r²SCAN+U run on Ba3MgFe2O9 [P-3m1] finished: mean atomic volume = 13 Å3/atom
r²SCAN run on intermetallic Fe5Co3 [C2] finished: Fe-3d N(EF) per eV per Fe atom = 0.28, Co-3d N(EF) per eV per Co atom = 0.22
PET-OMat-S (machine-learned potential) run on Ru5Ni2Sn4 [P3m1] finished: polycrystalline shear modulus in the Voigt-Reuss-Hill approximation = 41.80 GPa, E_VRH = 115.9 GPa, elastic stiffness coefficient c11 = 257.2 GPa, elastic stiffness coefficient c12 = 143.6 GPa, elastic stiffness coefficient c13 = 122.3 GPa, elastic stiffness coefficient c33 = 244.5 GPa
r²SCAN run on palladium boride (Pd7B3) [P63mc] finished: heat of formation = -0.2 eV per atom
r²SCAN+rVV10 run on strontium indium phosphide (Sr3In2P4) [Pnnm] finished: modulus of rigidity = 32 GPa, Young's modulus E = 79 GPa
r²SCAN run on intermetallic Ba2MgAu4Sn3 [P-4m2] finished: density of states at the Fermi level with spin-orbit coupling = 0.40 per eV per atom
r²SCAN + SOC run on VSb2 [I4/mcm] finished: μ_orb of V (spins ∥ c) = -0.035 μB
r²SCAN run on ordered Sr5.75Ca0.25HfO8 [Cmmm] finished: modulus of rigidity = 59 GPa, Young's modulus E = 147 GPa